Calculated properties

With DFT-r2SCAN, we obtain for In2BAl2N5 (R3m, no. 160) a cell volume (hexagonal axes) of 345.8 Å³, a number of atoms in the cell of 30 and a volume per atom of 11.53 Å³.
With r2SCAN+SOC, we obtain for Zr2InC MAX phase (P63/mmc) a unit cell volume of 147.2 Å³ and a number of formula units Z of 2.
With DFT-PBE, we obtain for InGa2PAs2 (Imm2, no. 44) a cell volume (Z = 2) of 294.5 Å³ and a volume per atom of 24.54 Å³.
Calculations on tetragonal potassium borohydride with r2SCAN+rVV10 yield a unit cell volume of 139.4 Å³ and a number of formula units Z of 2.
With DFT-r2SCAN, we obtain for LuWN3 (C2/c, no. 15) a volume of the conventional unit cell of 597.2 Å³, a number of atoms in the cell of 40 and a volume per atom of 14.93 Å³.
Calculations on KO3Br (R3m, no. 160) with MACE-MPA-0+D3(BJ) (machine-learned potential) yield a unit cell volume (hexagonal axes) of 268.7 Å³ and a number of atoms in the cell of 15.
With DFT-PBE, we obtain for Cs2TiSe3 (C2/m) a unit cell volume (Z = 4) of 980.4 Å³.
Calculations on CsCl-type lithium auride with DFT-PBEsol (remark: doubtful) yield a unit cell volume (Z = 1) of 29.41 Å³.
Calculations on Pt8Si3S (P4/nmm) with DFT-r2SCAN yield a volume of the unit cell (Z = 2) of 404.6 Å³ and a volume per atom of 16.86 Å³.
With MACE-MPA-0 (machine-learned potential), we obtain for CoNi2Ga (P4/mmm, no. 123) a volume of the conventional unit cell (Z = 1) of 46.08 Å³ and a volume per atom of 11.52 Å³.
Calculations on Cs2Ag2SiTe4 (Ibam, no. 72) with r2SCAN+rVV10 yield a unit-cell volume of 1235 Å³ and a number of formula units Z of 4.
With DFT-r2SCAN, we obtain for ThCr2Si2-type BaPd2As2 a unit cell volume (Z = 2) of 212.8 Å³.
With vdW-DF-cx, we obtain for Se (selenium) (Pm-3m, no. 221) a cell volume V of 23.15 Å³ and a number of atoms in the cell of 1.
With DFT-r2SCAN, we obtain for CaMgSi (calcium magnesium silicide) (Pnma, no. 62) a cell volume (Z = 4) of 272.4 Å³.
Calculations on TlPbBr3 (R3c) with BEEF-vdW yield a unit-cell volume (hexagonal axes) of 1239 Å³ and a number of atoms in the cell of 30.
Calculations on YRh6As4 (P-6m2) with DFT-r2SCAN yield a unit-cell volume of 170.9 Å³, a number of atoms in the cell of 11 and a volume per atom of 15.54 Å³.
Calculations on BePbSSe (P3m1, no. 156) with PET-OMAD-S (machine-learned potential) yield a conventional cell volume of 95.42 Å³ and a number of formula units Z of 1.
With r2SCAN-L, we obtain for TaIrRhIn (I-4m2, no. 119) a volume of the unit cell (Z = 2) of 130.9 Å³.
With r2SCAN+rVV10, we obtain for Sc2SeTe2 (R3m) a unit cell volume (hexagonal axes) of 838.8 Å³ and a number of formula units Z of 6.
Calculations on Cs2HfF6 (cesium hexafluorohafnate) (P-3m1, no. 164) with optB86b-vdW yield a conventional cell volume of 174.2 Å³, a number of formula units Z of 1 and a volume per atom of 19.36 Å³.
With DFT-r2SCAN, we obtain for ScZrNiSi4Te2 (Cmmm) a conventional cell volume of 692.6 Å³ and a number of formula units Z of 4.
Calculations on Rb2SnO2F2 (I4/mmm, no. 139) with DFT-r2SCAN yield a unit cell volume of 235.8 Å³, a number of formula units Z of 2 and a volume per atom of 16.84 Å³.
Calculations on La3Ni2Si2N3 (I4/mmm, no. 139) with DFT-r2SCAN yield a unit cell volume of 318.8 Å³ and a number of formula units Z of 2.
With SOGGA, we obtain for Al2TeSe4 (I4/m, no. 87) a conventional cell volume of 339.7 Å³ and a number of atoms in the cell of 14.
Calculations on MoPt5 (P-62m, no. 189) with DFT-r2SCAN yield a unit cell volume of 91.52 Å³ and a number of formula units Z of 1.
With r2SCAN+rVV10, we obtain for PbAs2S4 (R-3m, no. 166) a conventional cell volume (hexagonal axes) of 457.4 Å³ and a number of atoms in the cell of 21.
Calculations on KBaCrO4 (Pnma, no. 62) with r2SCAN+U yield a cell volume of 468.2 Å³, a number of atoms in the cell of 28 and a volume per atom of 16.72 Å³.
Calculations on BiInO2F2 (P21/c, no. 14) with DFT-HSE06 yield a unit cell volume of 328.1 Å³ and a number of atoms in the cell of 24.
Calculations on LuScGaAlO6 (R3, no. 146) with SevenNet-0 (machine-learned potential) yield a volume of the unit cell (hexagonal axes) of 324.2 Å³ and a number of formula units Z of 3.
Calculations on HfZr2NbO8 (Pmm2) with DFT-PBE yield a cell volume V of 135.1 Å³, a number of atoms in the cell of 12 and a volume per atom of 11.26 Å³.
Calculations on Al5P2As2Sb (I-4m2, no. 119) with DFT-r2SCAN yield a cell volume of 461.7 Å³, a number of formula units Z of 2 and a volume per atom of 23.09 Å³.
Calculations on Pt3Bi4 (C2/m, no. 12) with DFT-r2SCAN yield a unit cell volume (14 atoms) of 349.6 Å³ and a volume per atom of 24.97 Å³.